Computed values

Compound; Symmetry; Theory; Result
orthorhombic Cu2ZnSnSe4 (CZTSe); #39; LDA; "unit cell volume 714.9 Å³; number of formula units Z 4; volume per atom 22.34 Å³"
trigonal MoS2Te2W; #156; PET-OMat-S+D3(BJ) (machine-learned potential); "conventional cell volume 122.5 Å³; number of formula units Z 1"
tetragonal intermetallic CaMg2Pt2; #139; r²SCAN; cell volume (10 atoms) 204.3 Å³
YAl; Pm-3m; PET-OMAD-S (machine-learned potential); "unit-cell volume 45.24 Å³; number of atoms in the cell 2"
Tl2Ca4O6(CO3); Imm2; r²SCAN; unit cell volume (Z = 2) 420.2 Å³
Nb3MoCo2Cu2; P4mm; SevenNet-l3i5 (machine-learned potential); "conventional cell volume (8 atoms) 114.6 Å³; volume per atom 14.33 Å³"
rhombohedral potassium lanthanum neptunium telluride (K4La3NpTe8); #166; r2SCAN+rVV10; "unit-cell volume (hexagonal axes, Z = 3) 1824 Å³; volume per atom 37.99 Å³"
cubic intermetallic Al3Cu; #221; GGA-PBE; conventional cell volume (Z = 1) 60.41 Å³